Simulation summary

Ca₄Sb₂O(001) [I4/mmm]/Ca₄As₂O(001) [I4/mmm]; r2SCAN+rVV10 with HSE06 band edges; valence band step from Ca₄As₂O to Ca₄Sb₂O: 0.710 eV; conduction band step from Ca₄As₂O to Ca₄Sb₂O: 0.215 eV
orthorhombic dinickel silicide; PBE0, Reuss's bound, as under hydrostatic pressure; B0: 196 GPa [experiment: bulk modulus 147 GPa (orthorhombic Pbnm, x-ray diffraction)]
tetragonal PbBiOF₃ [P4/nmm, no. 129]; DFT-r2SCAN; magnetization M: 0.00 μ_B/atom
tetragonal MgPd₆Sn [P4/mmm, no. 123]; DFT-r2SCAN; average volume of magnesium atoms by Bader partitioning: 5.5 Å3; average volume of palladium atoms by Bader partitioning: 17.4 Å3; average volume of tin atoms by Bader partitioning: 15.2 Å3
BiIn2Te3 [Immm]; r2SCAN+rVV10 (remark: metallic, and in good metals electrons carry most of the heat); bulk modulus divided by modulus of rigidity: 2.36; longitudinal acoustic velocity: 3.08 km s⁻¹; transverse acoustic velocity: 1.60 km s⁻¹; average speed of sound: 1.79 km s⁻¹; Debye characteristic temperature: 169 K; glass limit of κ_lat: 0.35 W/(m K)
Ba2ZnN2 [I4/mmm], Al on Zn's site; r2SCAN with HSE06 band edges; 300 K emission peak width (FWHM) for capture of a VBM hole by the 0 charge state: 0.44 eV
orthorhombic C₂H₆Br₅SeTa [Cmc2₁, no. 36]; DFT (LDA); theoretical band gap Eg: 1.84 eV
cubic Au₆InO₈Cl [Fm3̄m, no. 225]; DFT-r2SCAN; 5d-projected local density of states at the Fermi level per eV per gold atom: 0.56; 5s-projected local density of states at the Fermi level per eV per indium atom: 0.00; 5p-projected local density of states at the Fermi level per eV per indium atom: 0.087; 2p-projected local density of states at the Fermi level per eV per oxygen atom: 0.35; 3p-projected local density of states at the Fermi level per eV per chlorine atom: 0.086
BeAlSiO4(OH) [P21/c]; r2SCAN+rVV10; modulus of rigidity: 101 GPa; Young's modulus: 250 GPa
Ca2Mg2GeSi [P4mm], Li on Mg's site, in the growth that favours it most; r2SCAN with HSE06 band edges; defect formation energy with EF halfway between the VBM and CBM: -0.13 eV
X1-neodymium oxyorthosilicate; DFT-r2SCAN; electron eff. mass (7° off the (100) normal): 0.97 m_0; electron m* (∥ b): 1.6 m_0; electron effective mass along a direction 7° from [001]: 3.2 m_0
BP(110) [F4̄3m]/GaN(110) [F4̄3m]; DFT-HSE06; valence band step from GaN to BP: 2.10 eV
open-framework elemental silicon (Si24); DFT-r2SCAN; energy above the convex hull: 48 meV atom⁻¹; E_coh per atom: 4.62 eV/atom; ρ: 2.25 g/cm³ [experiment: density 2.163 g/cm³ (Si24); Si (phase not stated): cohesive energy 108 kcal/mol (heat of atomisation)]
monoclinic Ba₂Rh₂Zn₃ [C2/m, no. 12]; DFT-r2SCAN; absorptive part of the interband relative permittivity at 3 eV: 9.1; absorptive part of the interband relative permittivity at 5 eV: 4.1
Sn3O2F2 [Cmc21], interstitial H; the study of a defect (r2SCAN+rVV10, against HSE06's band edges); ΔEf of the defect at midgap under optimal growth conditions for its formation: 1.48 eV
orthorhombic Cs₂Hg₃Se₄ [Ibam, no. 72]; r2SCAN+rVV10; elastic modulus c44: 14.0 GPa; elastic modulus c55: 8.6 GPa; elastic modulus c66: 15.5 GPa